## ordered Ba2CrW0.5Mo0.5O6 [R-3m]
r²SCAN results
incompressibility: 164 GPa